trigonal VS2 (vanadium(IV) sulfide) (P-3m1, #164) was studied in vdW-DF-C09, where its unit cell volume equals 49.00 Å³ and its number of formula units Z equals 1.

orthorhombic bismuth cadmium oxide Bi2CdO6 (Pnnm, #58) was studied in r2SCAN meta-GGA, where its conventional cell volume (Z = 2) equals 249.8 Å³.

orthorhombic Ti2W intermetallic (Cmcm, #63) was studied in r2SCAN meta-GGA, where its conventional cell volume (12 atoms) equals 197.6 Å³.

hexagonal Be (beryllium) (P6_3/mmc, #194) was studied in SCAN+rVV10, where its unit cell volume (2 atoms) equals 15.85 Å³ and its volume per atom equals 7.923 Å³.